First-principles data

| formula | space group | theory | theoretical min. direct gap [eV] |
|---|---|---|---|
| AgAsHgTe3 | Cc | HSE06 | 1.38 |